First-principles data

r²SCAN+rVV10 predicts that the (001) surface plane of In₂SiF₆ (Fmmm, #69) (terminated by In over 2 F) has a cleavage energy per unit area of 15.4 meV Å⁻² and a mean in-plane tensile surface stress of 0.0 N/m. DFT-HSE06 gives Sr₂CoTiO₆ (Fm3̄m, #225) a high-frequency dielectric constant of 6.82, a refraction index of 2.61, a Δn of 0.000, a reflectance R (hν < E_g) of 0.199 and an electronic polarisability of 17.7 Å³ per formula unit.